Simulation summary

Formula & Symmetry & Case & Theory & Remark & Result \\
\hline
Na$_{6}$UMo$_{4}$O$_{18}$ & P-1 & - & r2SCAN + SOC & - & VB spin splitting 0.00 meV; linear-in-k valence-band spin-splitting parameter 0.00 eV Å; spin-splitting energy ΔE (CB) 0.00 meV; coefficient α of the linear-in-k spin splitting in the conduction band 0.00 eV Å \\
(11-1) La$_{2}$Be$_{2}$O$_{5}$ surface & C2/c & - & r²SCAN & - & VBM depth below vacuum 4.96 eV \\
LaAlTeO$_{6}$ & P-31c & conduction electrons & HSE06 + SOC & - & Seebeck coefficient at 300 K and a carrier concentration of 1e+18 cm⁻³ -432 uV/K; Seebeck coefficient at 300 K and a carrier concentration of 1e+19 cm⁻³ -240 uV/K; Seebeck coefficient at 300 K and a carrier concentration of 1e+20 cm⁻³ -91 uV/K; Seebeck coefficient at 300 K and a carrier concentration of 1e+21 cm⁻³ -28 uV/K \\
IrPt$_{3}$B$_{2}$ & C2/m & - & r²SCAN & - & plasma frequency 5.29 eV; √⟨v_F²⟩ 6.58 ×10⁵ m/s; ρλ 12.6 ×10⁻¹⁶ Ω m²; minimum plasma frequency 4.77 eV; maximum Drude plasma frequency 5.84 eV; resistivity × MFP along the best axis 10.7 ×10⁻¹⁶ Ω m² \\
Ta$_{6}$CN$_{5}$ & P-6m2 & - & SOGGA & - & electronic DOS in a window of about ±0.4 eV centered on the Fermi energy 0.269 states/eV per atom \\
La2O3 & - & S migration by the vacancy mechanism, hexagonal, on O's site, paired with a vacancy of O, charge +2 & r²SCAN & this method missed its lab check & barrier height for (0 0 1) in-plane migration 1.52 eV \\
ordered ZnTe$_{0.5}$Se$_{0.5}$ & R3m & Al substitutional on Zn ($\mathrm{Al_{Zn}}$), Wyckoff position 3a (0, 0, 0) & HSE & - & ε(+1/0) − E$_{v}$ 1.53 eV; E$_{c}$ − ε(+1/0) 0.02 eV \\
Ba2SrAl2Sn2 & Immm & - & r²SCAN & - & colour parameter L* 72; color coordinate a* 0.00; color parameter b* -2; C* (CIELAB color) 2 \\
Eu$_{2}$RuRh$_{4}$B$_{4}$ & Fmmm & - & r²SCAN & - & PDOS(E$_{F}$) of europium 5d orbitals per eV per atom of Eu 0.19; PDOS(E$_{F}$) of europium 4f orbitals per eV per atom of Eu 1.68; PDOS(E$_{F}$) of ruthenium 4d orbitals per eV per atom of Ru 0.67; PDOS(E$_{F}$) of rhodium 4d orbitals per eV per atom of Rh 0.35; PDOS(E$_{F}$) of boron 2p orbitals per eV per atom of B 0.21 \\
Li9NS3 & Pm-3m & - & r²SCAN & - & mean polar LO phonon energy 52 meV \\
FeRh$_{4}$Zn$_{2}$Ge & P4/mmm & - & r²SCAN & - & ε$_{2}$^inter(3 eV) 17; ε$_{2}$^inter(5 eV) 7.1 \\
Cu$_{2}$MgI$_{4}$ & P-42m & - & HSE & - & theoretical band gap 3.37 eV \\